Computed values

Q: What does HSE06 give for the Mg(2p3/2) photoemission peak of ordered Mg0.5Zn0.5SiP2 in #82?
A: The binding energy E_B (E_VBM = 0) is 48.65 eV.

Q: What does r2SCAN+U give for the Zn(2p3/2) photoemission peak of ZnV3O7 in #2?
A: The binding energy E_B (E_VBM = 0) is 1023.36 eV.

Q: What does HSE06 give for the Si(2p3/2) photoemission peak of fresnoite (Ba2TiSi2O8)?
A: The binding energy E_B (E_VBM = 0) is 98.07 eV.

Q: What does HSE06 give for the As(3d5/2) photoemission peak of ordered GaSb0.75As0.25 in #215?
A: The binding energy E_B (E_VBM = 0) is 40.46 eV.

Task: estimate the HSE06 result for the S(2p3/2) photoemission peak of cinnabar (mercury sulfide) in #154.
Answer: binding energy E_B (E_VBM = 0) 160.25 eV

Task: estimate the HSE06 result for the Si(2p3/2) photoemission peak of silicon dicarbodiimide in #224.
Answer: binding energy E_B (E_VBM = 0) 100.97 eV

Task: estimate the HSE06 result for the Sn 3d5/2 core level of Pb3SnTe4 in Pm-3m.
Answer: binding energy E_B (E_VBM = 0) 483.38 eV

Task: estimate the r2SCAN+U result for the O(1s) photoemission peak of rock-salt nickel oxide.
Answer: binding energy E_B (E_VBM = 0) 528.66 eV

Q: What does r2SCAN give for the As(3d) photoemission peak of stibioclaudetite (SbAsO3) (reference: arsenic, in space group 166)?
A: The binding energy E_B (E_VBM = 0) is 41.86 eV, the chemical shift of the core level is 0.16 eV, the core-level binding energy shift due to initial-state effects is -1.40 eV and the screening contribution to ΔE_B is 1.57 eV.

Task: estimate the HSE06 result for the Si(2p3/2) photoemission peak of Zn2SiO5 in #44.
Answer: binding energy E_B (E_VBM = 0) 99.40 eV

Task: estimate the r2SCAN result for the O(1s) photoemission peak of M-type gadolinium tantalate in #15 (reference: IrO2, in space group 136).
Answer: binding energy E_B (E_VBM = 0) 527.85 eV, chemical shift of the core level -2.15 eV, core-level binding energy shift due to initial-state effects -3.65 eV and screening contribution to ΔE_B 1.50 eV

Q: What does r2SCAN+U give for the V(2p3/2) photoemission peak of CaV2O4 in #14?
A: The binding energy E_B (E_VBM = 0) is 514.59 eV.

Q: What does r2SCAN give for the Ag 3d core level of chalcopyrite AgAlS2 in I-42d (reference: silver, in space group 225)?
A: The binding energy E_B (E_VBM = 0) is 367.11 eV, the chemical shift of the core level is -1.19 eV, the core-level binding energy shift due to initial-state effects is -2.30 eV and the screening contribution to ΔE_B is 1.11 eV.

Task: estimate the r2SCAN result for the O(1s) photoemission peak of ZrCuSiAs-type LaZnAsO (reference: IrO2, in space group 136).
Answer: binding energy E_B (E_VBM = 0) 529.29 eV, chemical shift of the core level -0.71 eV, core-level binding energy shift due to initial-state effects -1.67 eV and screening contribution to ΔE_B 0.97 eV

Q: What does r2SCAN give for the Ge 3d core level of MgIn2GeN4 in I-42m (reference: germanium, in space group 227)?
A: The binding energy E_B (E_VBM = 0) is 28.47 eV, the chemical shift of the core level is -0.89 eV, the core-level binding energy shift due to initial-state effects is -1.45 eV and the screening contribution to ΔE_B is 0.56 eV.

Q: What does r2SCAN+U give for the V(2p3/2) photoemission peak of MgVO3 in #63?
A: The binding energy E_B (E_VBM = 0) is 517.14 eV.